Simulation summary

Formula  Symmetry  Case  Method  Result
Rh2O3  Pbcn  at 600 K  r2SCAN  κL 20 W/mK; lattice thermal conductivity without isotope scattering 20 W/mK; phonon thermal conductivity κph in grains of size 100 nm 13 W/mK; lattice component of thermal diffusivity 5.3 mm²/s; constant-volume heat capacity 3.72 MJ/(m³ K); heat-capacity-weighted phonon–phonon linewidth in per cent of frequency 0.89
H-lanthanum borate  -  at 300 K  r2SCAN  phonon thermal conductivity along the a axis 2.9 W/mK; lattice contribution to the b-axis thermal conductivity 2.5 W/mK; lattice thermal conductivity along the c axis 1.8 W/mK
Rb2PtC2  P-3m1  at 300 K  r2SCAN  κL 6.5 W/mK; lattice thermal conductivity without isotope scattering 6.6 W/mK; phonon thermal conductivity κph in grains of size 100 nm 5.3 W/mK; lattice component of thermal diffusivity 5.0 mm²/s; constant-volume heat capacity 1.31 MJ/(m³ K); heat-capacity-weighted phonon–phonon linewidth in per cent of frequency 2.4
MnO₈Ta₂Zn₂  #15  at 600 K  r2SCAN+U  κL 2.3 W/mK; lattice thermal conductivity without isotope scattering 2.3 W/mK; phonon thermal conductivity κph in grains of size 100 nm 2.0 W/mK; lattice component of thermal diffusivity 0.69 mm²/s; constant-volume heat capacity 3.33 MJ/(m³ K); heat-capacity-weighted phonon–phonon linewidth in per cent of frequency 5.7
wollastonite (calcium metasilicate)  #2  at 600 K  r2SCAN  phonon thermal conductivity along the a axis 2.4 W/mK; lattice contribution to the b-axis thermal conductivity 3.5 W/mK; lattice thermal conductivity along the c axis 2.2 W/mK
1:2 ordered perovskite barium magnesium niobate  -  at 300 K  r2SCAN  κL 5.2 W/mK; lattice thermal conductivity without isotope scattering 5.2 W/mK; phonon thermal conductivity κph in grains of size 100 nm 3.6 W/mK; lattice component of thermal diffusivity 2.1 mm²/s; constant-volume heat capacity 2.45 MJ/(m³ K); heat-capacity-weighted phonon–phonon linewidth in per cent of frequency 2.1
Sc₂S₃ (scandium(III) sulfide)  #70  at 600 K  r2SCAN  phonon thermal conductivity along the a axis 2.7 W/mK; lattice contribution to the b-axis thermal conductivity 2.6 W/mK; lattice thermal conductivity along the c axis 2.6 W/mK
La2MgTiO6  P21/c  at 600 K  r2SCAN  κL 2.4 W/mK; lattice thermal conductivity without isotope scattering 2.4 W/mK; phonon thermal conductivity κph in grains of size 100 nm 2.0 W/mK; lattice component of thermal diffusivity 0.77 mm²/s; constant-volume heat capacity 3.18 MJ/(m³ K); heat-capacity-weighted phonon–phonon linewidth in per cent of frequency 6.5
Gd2TiO5  P21/c  at 300 K  r2SCAN  κL 2.9 W/mK; lattice thermal conductivity without isotope scattering 2.9 W/mK; phonon thermal conductivity κph in grains of size 100 nm 2.1 W/mK; lattice component of thermal diffusivity 1.3 mm²/s; constant-volume heat capacity 2.27 MJ/(m³ K); heat-capacity-weighted phonon–phonon linewidth in per cent of frequency 2.7
TmPO₄ (thulium phosphate)  #141  at 300 K  r2SCAN  phonon thermal conductivity along the a axis 15 W/mK; lattice contribution to the b-axis thermal conductivity 15 W/mK; lattice thermal conductivity along the c axis 19 W/mK
GaTaO4  Cmmm  at 600 K  r2SCAN  phonon thermal conductivity along the a axis 6.7 W/mK; lattice contribution to the b-axis thermal conductivity 3.5 W/mK; lattice thermal conductivity along the c axis 11 W/mK
AgCu₂SbSe₄  #121  at 300 K  r2SCAN  phonon thermal conductivity along the a axis 1.3 W/mK; lattice contribution to the b-axis thermal conductivity 1.3 W/mK; lattice thermal conductivity along the c axis 1.0 W/mK
Al₂O₆W  #162  at 600 K  r2SCAN  phonon thermal conductivity along the a axis 9.2 W/mK; lattice contribution to the b-axis thermal conductivity 9.2 W/mK; lattice thermal conductivity along the c axis 11 W/mK
InS (indium monosulfide)  #166  at 600 K  r2SCAN+rVV10  κL 4.4 W/mK; lattice thermal conductivity without isotope scattering 4.4 W/mK; phonon thermal conductivity κph in grains of size 100 nm 3.1 W/mK; lattice component of thermal diffusivity 2.8 mm²/s; constant-volume heat capacity 1.53 MJ/(m³ K); heat-capacity-weighted phonon–phonon linewidth in per cent of frequency 1.9
rucklidgeite (PbBi2Te4)  R-3m  at 300 K  r2SCAN+rVV10  phonon thermal conductivity along the a axis 1.5 W/mK; lattice contribution to the b-axis thermal conductivity 1.5 W/mK; lattice thermal conductivity along the c axis 0.74 W/mK
PdTiTeO6  P-31c  at 300 K  r2SCAN  phonon thermal conductivity along the a axis 9.5 W/mK; lattice contribution to the b-axis thermal conductivity 9.5 W/mK; lattice thermal conductivity along the c axis 7.6 W/mK